[DFT-r2SCAN] Sn6Ir4Zr (I-42m, No. 121): imaginary dielectric function ε_2 (interband only) at 0.5 eV = 55, imaginary dielectric function ε_2 (interband only) at 0.75 eV = 23, imaginary dielectric function ε_2 (interband only) at 1 eV = 12, imaginary dielectric function ε_2 (interband only) at 1.25 eV = 13, imaginary dielectric function ε_2 (interband only) at 1.5 eV = 12, imaginary dielectric function ε_2 (interband only) at 2 eV = 11
[DFT-r2SCAN] SnAg3 (Imm2, No. 44), (011) surface, terminated by Ag over Ag and Ag: vacuum work function = 4.37 eV
[WC] CuPdZr2 (P4/mmm, No. 123): DOS within ~0.2 eV of E_F = 1.073 states/eV per atom, average electron speed at the Fermi level = 3.383 10⁵ m/s
[r²SCAN+rVV10] La3SiBr2 (I4/mmm): ρ = 5.77 g/cc, energy relative to competing phases = 86 meV per atom, cohesive energy = 4.77 eV/atom, total density of states (TDOS) at E_F = 0.48 per eV per atom